RbCsHBr3 [#63] was studied in r2SCAN+rVV10, where its c-axis hole effective mass equals 1.6 m_e and its a-axis hole mass m_h,a equals 30 m_e.
Within r2SCAN+rVV10, BaCuCmTe3 [#63] is found to have an a-axis hole mass m_h,a of 0.28 m_e, a hole effective mass along [010] of 0.78 m_e and a c-axis hole effective mass of 1.4 m_e.
Within r²SCAN, V2RbCs3O7 [#12] is found to have a hole mass 5° off the a-axis of 6.2 m_e and a hole effective mass along [010] of 13 m_e.
Within r²SCAN, LiYZnP2 [P3m1] is found to have a m_h (∥ ab) of 0.27 m_e and a c-axis hole effective mass of 0.54 m_e.
Within r²SCAN, OsMg2H4 [#63] is found to have a c-axis hole effective mass of 0.28 m_e, a hole effective mass along [010] of 0.97 m_e and an a-axis hole mass m_h,a of 1.5 m_e.
KAg2AsBr6 [R3] was studied in r2SCAN+rVV10, where its m_h (∥ ab) equals 1.8 m_e and its c-axis hole effective mass equals 1.2 m_e.
NaYZn2F8 [I422] was studied in r²SCAN, where its m_h (∥ ab) equals 8.3 m_e and its c-axis hole effective mass equals 1.7 m_e.
Within r2SCAN+rVV10, SnHgBrCl [#6] is found to have a m_h* (16° from c) of 0.43 m_e, a hole effective mass along [010] of 1.3 m_e and a m_h at 16° to the (100) plane normal of 2.0 m_e.